Simulation summary

crystal	case	method	average isomer shift relative to a ¹⁸⁹Ir source [mm/s]
C14 YbOs2	osmium-189 Mössbauer spectra	r2SCAN	-1.53